Q: What does r²SCAN give for h-magnesium oxide (space group P63/mmc, #194)?
A: The volume of the unit cell (Z = 2) is 44.00 Å³.

Q: What does r²SCAN give for monoclinic HfO2 (space group P21/c)?
A: The unit cell volume is 138.5 Å³ and the number of atoms in the cell is 12.

Q: What does PET-OMat-S (machine-learned potential) give for BaWFeP2 (space group I-4m2, #119)?
A: The cell volume V is 200.3 Å³ and the number of atoms in the cell is 10.

Q: What does PET-OMat-S (machine-learned potential) give for SnPbSi4Ge6 (space group C2, #5)?
A: The unit cell volume is 591.4 Å³ and the number of atoms in the cell is 24.

Q: What does r²SCAN give for SrTeF6 (space group C2/m, #12)?
A: The unit cell volume (16 atoms) is 362.0 Å³ and the volume per atom is 22.62 Å³.

Task: estimate the r²SCAN result for ordered In0.375Ga0.125Al0.5Sb0.875As0.125 (space group Pm, #6).
Answer: unit cell volume 490.0 Å³ and number of atoms in the cell 16

Q: What does GGA-PBEsol give for shandite-type Ni3Pb2Se2 (space group R-3m)?
A: The volume of the conventional unit cell (hexagonal axes) is 382.8 Å³, the number of atoms in the cell is 21 and the volume per atom is 18.23 Å³.

Task: estimate the r²SCAN+rVV10 result for BaAg3Te3 (space group P63/m, #176).
Answer: volume of the conventional unit cell (14 atoms) 454.9 Å³